| Crystal | Symmetry | Functional | Result |
|---|---|---|---|
| Mg2Hg3Se3Te2 | R3m | DFT (PBEsol) | volume of the unit cell (hexagonal axes) 903.7 Å³; number of atoms in the cell 30 |
| Nb₄C₃N | P4/mmm, No. 123 | PET-MAD-S 1.6 (machine-learned potential) | cell volume 90.08 Å³; number of atoms in the cell 8 |
| RbCu₂VS₄ | Ama2, No. 40 | HSE06 hybrid DFT | unit cell volume 762.0 Å³; number of formula units Z 4; volume per atom 23.81 Å³ |
| Li₅PS₄Cl₂ | Amm2, No. 38 | r2SCAN meta-GGA | cell volume 441.6 Å³; number of formula units Z 2 |
| C₂ZnN₂ | I-42d, No. 122 | r2SCAN+D3(BJ) | unit cell volume 815.6 Å³; number of atoms in the cell 40 |
| GaAlNP | Cm | r2SCAN meta-GGA | conventional cell volume (Z = 6) 362.0 Å³ |
| Hf₂InGa | P4/mmm, No. 123 | DFT (PBEsol) | conventional cell volume 76.94 Å³; number of formula units Z 1; volume per atom 19.23 Å³ |
| Zr₂BN | Cmcm, No. 63 | r2SCAN meta-GGA | volume of the conventional unit cell 206.1 Å³; number of atoms in the cell 16 |